First-principles data

1. fcc Rh(111)/antifluorite Mg₂Si(111) interface: r²SCAN+rVV10 (remark: this method failed a lab check: work of separation) work of separation 2.74 J/m²
2. Zr₄P₃O (Cmmm, no. 65): r²SCAN volume 16.9 Å³ per atom
3. BaAs2 (C2/c): PET-MAD-S 1.6 (machine-learned potential) (remark: doubtful: it relaxed to a cell whose proportions differ from the given one's by over 8%) lowest optical phonon at the zone centre (negative if imaginary) 71.20 cm⁻¹
4. (11-20)-oriented AgCSO₃F₃ surface (R-3, no. 148), terminated by a half-occupied layer of Ag₂C₂S₂ over F: r²SCAN+rVV10 outer atoms move out from slab middle (S) 0.14 Å, outer atoms move out from slab middle (Ag) -0.34 Å, outer atoms move out from slab middle (C) -1.40 Å
5. AuSb (P6₃/mmc, no. 194): r²SCAN colour CIELAB (L*) 86, colour CIELAB (a*) -1, colour CIELAB (b*) 5, colour CIELAB (C*) 5
6. Pr2Zr2O7 (Fd-3m): r²SCAN electrons per atom (filled shells, Pr 5d) 1.2, band centre from the valence band top (filled shells, Pr 5d) -2.34 eV, electrons per atom (filled shells, Zr 4d) 1.7, band centre from the valence band top (filled shells, Zr 4d) -2.76 eV, electrons per atom (filled shells, O 2p) 4.9, band centre from the valence band top (filled shells, O 2p) -1.71 eV
7. O-Te glass (33.3 at.% Te, balance O), F_O center, average over sites: HSE (remark: this method missed its lab check; a learned potential made the glass; only 2 of 6 sites gave a value) vertical level above valence band (charge -1 to 0) 0.86 eV, vertical level below conduction band (charge -1 to 0) 3.11 eV
8. CrNiAgF₆ (P-31c, no. 163): r²SCAN+U Curie temperature 1.5 K, mean field temperature 2.6 K, Curie Weiss temperature -2.1 K, magnon bandwidth 0.58 meV, spin wave stiffness 3.9 meV Å², exchange stiffness 0.01 pJ/m
9. Ga₆TiMg (P4/mmm, no. 123): r²SCAN volume 16.3 Å³ per atom
10. monoclinic Y₂MoO₆(100)/fluorite-type HgF₂(100) interface: r²SCAN+rVV10 work of separation 2.06 J/m², shortest distance across 2.27 Å, interface dipole -1.24 eV
11. InSr₃P (C2/m, no. 12): HSE calculated band gap 0.00 eV
12. CaCuBi (P63/mmc), (11-24) surface: r²SCAN surface energy 0.66 J/m²
13. BiInK₂Br₆ (R3, no. 146): optB86b-vdW calculated smallest direct gap 1.484 eV
14. Ga₄Cu₃RuCa₂ (P-4m2, no. 115): r²SCAN colour CIELAB (L*) 85, colour CIELAB (a*) 1, colour CIELAB (b*) 5, colour CIELAB (C*) 6
15. Bi₃GdO₄Br₄ (P4mm, no. 99): r²SCAN+rVV10 electrons per atom (filled shells, Gd 5d) 1.2, band centre from the valence band top (filled shells, Gd 5d) -2.82 eV, electrons per atom (filled shells, Gd 4f) 7.1, band centre from the valence band top (filled shells, Gd 4f) -3.22 eV, electrons per atom (filled shells, Bi 6s) 1.8, band centre from the valence band top (filled shells, Bi 6s) -8.57 eV
16. Sr5In2As (I4/mcm): r²SCAN energy of formation -0.64 eV per atom
17. SnLiBr₃ (Cmc2₁, no. 36): r²SCAN+rVV10 energy above hull 44 meV/atom, cohesive energy 3.06 eV/atom, density 3.88 g/cm³, formation energy with spin-orbit coupling -1.142 eV/atom
18. Pt₂Sr₃Si₄ (C2/m, no. 12): r²SCAN unscreened plasma energy of free electrons 3.88 eV, least unscreened plasma energy over polarisations 0.89 eV, lowest plasmon 13.31 eV, sunlight absorbed by an opaque piece 52 %, daylight through a 10 nm film 44 %, width of hyperbolic range 0.80 eV
19. rhombohedral TaAgO₃ (R3c, no. 161), 300 K: r²SCAN isochoric heat capacity 2.82 MJ/(m³ K), cubic forces at classical thermal displacements percent of harmonic 16
20. (1 0 3)-oriented ThCr2Si2-type Ir₂LaSi₂ surface, terminated by Ir over Si: r²SCAN surface energy 1.56 J/m²
21. NiPd3Si4 (P21/m), at 300 K: r²SCAN frequency below which heat is carried (50%) 59 cm-1, frequency below which heat is carried (90%) 134 cm-1
22. GaCa₃Na₃P₄ (P6₃mc, no. 186): r²SCAN energy of formation -0.97 eV per atom
23. fcc Cu(110)/trigonal Te(10-10) interface: r²SCAN+rVV10 shortest distance across 2.55 Å, interface dipole 0.210 eV
24. rock-salt CaO (Fm-3m, no. 225), Ge_O center, 6.25% Ge doping: GGA-PBEsol net spin moment of the cell 2 μB, largest spin moment on one atom 0.791 μB
25. Ga₂VHf₂ (P4/mbm, no. 127): r²SCAN sizes of spin moments (with spin-orbit coupling, V) 2.17 μB
26. Pd(111)/TiO2-ended SrTiO₃(001) (cubic perovskite type) interface: r²SCAN+rVV10 (remark: this method failed a lab check: a work of adhesion's change between two substrates) work of separation 1.35 J/m², work of adhesion (at most twice the metal's surface energy) 1.35 J/m², contact angle 107 degrees
27. Ti5Fe4Rh (P4/mmm): GGA-PBEsol (remark: without LO-TO splitting) top optical phonon 371 cm⁻¹
28. Mn3V(PO4)4 (Pm): r²SCAN+U energy above hull 39 meV/atom, density 3.57 g/cm³
29. CuCrCaAs₂ (I-4m2, no. 119): r²SCAN absorption of a small sphere in water (400 to 700 nm) 13 μm²/μm³, absorption of a small sphere in water (700 to 1350 nm) 10 μm²/μm³
30. Bi₂Ca₂Sr (P-3m1, no. 164), 600 K: r²SCAN+rVV10 frequency below which heat is carried in 100 nm grains (50%) 36 cm-1, frequency below which heat is carried in 100 nm grains (90%) 72 cm-1
31. Tc₂Cs₅N₆ (C2/c, no. 15): r²SCAN+rVV10 electron density of states mass 10 m_e, effective density of conduction states at 300 K 8.4e+20 per cm³, distance to the next conduction band of its spin 0.00 eV, hole mass 42 m_e, hole density of states mass 10 m_e, effective density of valence states at 300 K 8.4e+20 per cm³
32. PdNi₃Tl₄O₁₄ (R-3m, no. 166), temperature: 900, bands: hse06, carriers: electrons, doping: 19: phonons at Γ and the response to a field (r²SCAN+U) static permittivity, as AMSET was given it 20.3, polar phonon's effective energy 30 meV